Calculated properties

Compound, Space group, Method, Result
Cd3Zn4S4Se3, R3m, Stillinger-Weber (force field), "cell volume (hexagonal axes, 42 atoms) 971.0 Å³"
Cs3Rb5(SH)4I4, R3m, r2SCAN+rVV10, "cell volume (hexagonal axes, 60 atoms) 2178 Å³"